Simulation summary

r²SCAN+rVV10 gives C7H7IO [Pca21] an average C Bader charge of 0.09 e, an average H Bader charge of 0.06 e, an average O Bader charge of -1.17 e and an average I Bader charge of 0.12 e.
r²SCAN gives Ba6MgAg2 [Immm, no. 71] an average Ba Bader charge of 0.78 e, an average Mg Bader charge of -1.58 e and an average Ag Bader charge of -1.42 e.
r²SCAN+U predicts that Cu2FeSbO6 [P1, no. 1] has an average Cu Bader charge of 1.24 e, an average Fe Bader charge of 1.97 e, an average Sb Bader charge of 3.03 e and an average O Bader charge of -1.25 e.
r²SCAN+U gives BaNdMn2O5 [P4/mmm, no. 123] an average Ba Bader charge of 1.57 e, an average Nd Bader charge of 2.19 e, an average Mn Bader charge of 1.57 e and an average O Bader charge of -1.38 e.
r²SCAN+U gives Ca2CrO4 [Pna2_1, no. 33] an average Ca Bader charge of 1.60 e, an average Cr Bader charge of 1.94 e and an average O Bader charge of -1.28 e.
r²SCAN predicts that Ca2MgPt4Ge3 [P-4m2] has an average Ca Bader charge of 1.45 e, an average Mg Bader charge of 1.58 e, an average Pt Bader charge of -1.27 e and an average Ge Bader charge of 0.19 e.
r²SCAN+U predicts that NiMn3Am4O12 [P-1, no. 2] has an average Ni Bader charge of 1.34 e, an average Mn Bader charge of 1.86 e, an average Am Bader charge of 2.09 e and an average O Bader charge of -1.27 e.
r²SCAN predicts that Co7Ni [Fm-3m] has an average Co Bader charge of 0.03 e and an average Ni Bader charge of -0.22 e.
r²SCAN gives Cs3K2UO6 [C2/m, no. 12] an average Cs Bader charge of 0.82 e, an average K Bader charge of 0.84 e, an average U Bader charge of 2.91 e and an average O Bader charge of -1.18 e.
r²SCAN predicts that ZnMnAlS4 [Imma] has an average Zn Bader charge of 0.98 e, an average Mn Bader charge of 1.36 e, an average Al Bader charge of 2.37 e and an average S Bader charge of -1.18 e.
r²SCAN predicts that HfZr2NiPd3As4 [Pm, no. 6] has an average Hf Bader charge of 1.79 e, an average Zr Bader charge of 1.64 e, an average Ni Bader charge of -0.17 e, an average Pd Bader charge of -0.47 e and an average As Bader charge of -0.87 e.
r²SCAN gives Cs2Tl3Pb [C2/c, no. 15] an average Cs Bader charge of 0.69 e, an average Tl Bader charge of -0.32 e and an average Pb Bader charge of -0.44 e.
r²SCAN+rVV10 predicts that C14H18ClCuN4S2 [P-1, no. 2] has an average N Bader charge of -1.32 e, an average H Bader charge of 0.16 e, an average Cu Bader charge of 0.61 e, an average C Bader charge of 0.19 e, an average S Bader charge of -0.06 e and an average Cl Bader charge of -0.74 e.
r²SCAN+rVV10 predicts that ScTe5 [Cmcm, no. 63] has an average Sc Bader charge of 1.61 e and an average Te Bader charge of -0.32 e.